According to r2SCAN+U, CrMoO4F [P4/nmm] has a quadrupole coupling size (Mo) of 4.82 MHz, a highest NQR line (Mo) of 1.45 MHz, a field gradient Vzz (O) of 4.77 ×10²¹ V/m², a field gradient's asymmetry (O) of 0.25, a quadrupole coupling size (O) of 2.95 MHz and a highest NQR line (O) of 0.875 MHz.
At the r2SCAN+rVV10 level, 1L GeSe supported on VTe2 shows a unrelaxed work of separation of 0.340 J/m², a spacing of 3.483 Å, a work function of the contact of 4.761 eV and a change of vacuum level on adding the sheet of 0.015 eV.
According to r²SCAN, AgSO4 [No. 2] (calculated at 300 K) has a frequency below which heat is carried (50%) of 50 cm-1.
At the r2SCAN+rVV10 level, C12H12Cl2CuN8O8 [C2/m] shows a net moment of 0.02 μB/atom.
According to HSE06+D3, MgSeO3 [No. 62] has a calculated band gap of 5.65 eV.
According to r²SCAN, OsSi2P4 [P1] has a volume of 16.2 Å³/atom.
According to r²SCAN, LiCrSnS4 (lithium chromium tin sulfide) [No. 74] (calculated at 300 K) has a frequency below which heat is carried (50%) of 51 cm-1 and a frequency below which heat is carried (90%) of 146 cm-1.
According to r²SCAN, LaNiRhSb2 (lanthanum nickel rhodium antimonide) [No. 129] has a states at Fermi level with spin-orbit coupling of 0.39 per eV per atom.